Calculations on tetragonal TaNi2Al5 (I4/mmm) with r2SCAN+rVV10 yield a volume of the unit cell of 218.4 Å³ and a number of formula units Z of 2. Calculations on hexagonal Ni2SbBr (P-6m2) with GGA-PBE yield a volume of the unit cell of 73.47 Å³ and a number of formula units Z of 1. With r2SCAN meta-GGA, we obtain for tetragonal PbPdO2 (I4/mmm) a volume of the unit cell of 567.0 Å³ and a number of formula units Z of 8. With r2SCAN0, we obtain for orthorhombic Ba35PtO36 (Amm2) a volume of the unit cell (144 atoms) of 2903 Å³ and a volume per atom of 20.16 Å³. Calculations on tetragonal CaScAs (I4/mmm) with r2SCAN meta-GGA yield a volume of the unit cell (Z = 4) of 285.6 Å³. Calculations on Zn2(NH2)F3 (P2221) with HSEsol yield a volume of the unit cell of 202.6 Å³ and a number of formula units Z of 2. Calculations on hexagonal BN (P63/mmc) with GFN1-xTB (tight binding) yield a volume of the unit cell (4 atoms) of 36.76 Å³ and a volume per atom of 9.190 Å³. With GGA-PBEsol, we obtain for tetragonal MgIr4 (I4/m) a volume of the unit cell of 142.5 Å³ and a number of formula units Z of 2. Calculations on hexagonal Nb3AlC2 (P63/mmc) with GGA-PBE yield a volume of the unit cell (12 atoms) of 162.0 Å³. Calculations on triclinic CaP5 (P-1) with r2SCAN meta-GGA yield a volume of the unit cell (Z = 2) of 253.4 Å³ and a volume per atom of 21.12 Å³. Calculations on rhombohedral AgSn2 (R-3m) with LDA+SOC yield a volume of the unit cell (hexagonal axes) of 216.6 Å³ and a number of atoms in the cell of 9. Calculations on triclinic SrSc2(SeO3)4 (P-1) with r2SCAN meta-GGA yield a volume of the unit cell (Z = 1) of 288.4 Å³. Calculations on LuIn2F9 (C2/c) with r2SCAN meta-GGA yield a volume of the unit cell of 922.1 Å³, a number of formula units Z of 4 and a volume per atom of 19.21 Å³. With PET-MAD-S 1.6 (machine-learned potential), we obtain for trigonal CsMgBiBr6 (P-31c) a volume of the unit cell (Z = 2) of 727.4 Å³. With GGA-PBEsol, we obtain for tetragonal Ni4Cu3Zn (I4/mmm) a volume of the unit cell of 175.7 Å³ and a number of formula units Z of 2. With r2SCAN+D3(BJ), we obtain for rhombohedral Na2ZrCl6 (R-3) a volume of the unit cell (hexagonal axes, 27 atoms) of 690.9 Å³. With r2SCAN meta-GGA, we obtain for tetragonal Zn2PtO4 (P4322) a volume of the unit cell (Z = 4) of 311.6 Å³. With DFT-LDA, we obtain for rhombohedral ordered In0.5Ga0.5S0.5Se0.5 (R3m) a volume of the unit cell (hexagonal axes, 24 atoms) of 579.8 Å³. Calculations on tetragonal Cs2YbCl4 (I4/mmm) with HSE06 hybrid DFT yield a volume of the unit cell of 520.0 Å³, a number of formula units Z of 2 and a volume per atom of 37.14 Å³. Calculations on hcp Sc (P63/mmc) with GGA-PBE yield a volume of the unit cell of 49.18 Å³ and a number of atoms in the cell of 2. Calculations on orthorhombic ordered Ge0.25Si0.75 (Cmcm) with MACE-MPA-0 (machine-learned potential) yield a volume of the unit cell (16 atoms) of 337.0 Å³ and a volume per atom of 21.06 Å³. With GGA-PBE, we obtain for cubic MnCoSb (F-43m) a volume of the unit cell of 1568 Å³, a number of atoms in the cell of 96 and a volume per atom of 16.33 Å³. With PET-OMAD-S+D3(BJ) (machine-learned potential), we obtain for monoclinic MgCd3SeTe3 (Cm) a volume of the unit cell of 498.4 Å³ and a number of formula units Z of 2. With GGA-PBEsol, we obtain for monoclinic ZrTi3Co2Ge2 (Pm) a volume of the unit cell of 121.0 Å³ and a number of formula units Z of 1. Calculations on hcp Mg with GGA-PBE yield a volume of the unit cell of 45.76 Å³ and a number of atoms in the cell of 2. Calculations on CoMn5N4 (P4/mmm) with r2SCAN meta-GGA yield a volume of the unit cell (10 atoms) of 103.0 Å³ and a volume per atom of 10.30 Å³. With rSCAN, we obtain for tetragonal TiSiO4 (I-4) a volume of the unit cell of 245.6 Å³ and a number of formula units Z of 2. With r2SCAN meta-GGA, we obtain for cubic NiFe (Pm-3m) a volume of the unit cell of 22.90 Å³ and a number of atoms in the cell of 2. Calculations on trigonal ordered Cd0.75Mg0.25Se0.5Te0.5 (P3m1) with SevenNet-l3i5+D3(BJ) (machine-learned potential) yield a volume of the unit cell (8 atoms) of 249.7 Å³. With SCAN, we obtain for rock salt PbSe a volume of the unit cell (Z = 4) of 232.5 Å³ and a volume per atom of 29.06 Å³. With r2SCAN meta-GGA, we obtain for tetragonal Gd3Ag4Cd2 (I4/mmm) a volume of the unit cell of 407.0 Å³ and a number of atoms in the cell of 18. With r2SCAN meta-GGA, we obtain for trigonal BeAl2O4 (P-3m1) a volume of the unit cell (14 atoms) of 114.5 Å³.